r2SCAN+rVV10 gives K3Na3CaI8 (R-3m) a mean Bader basin volume (K) of 22.5 Å³, a mean Bader basin volume (Na) of 10.4 Å³, a mean Bader basin volume (Ca) of 14.8 Å³ and a mean Bader basin volume (I) of 57.7 Å³.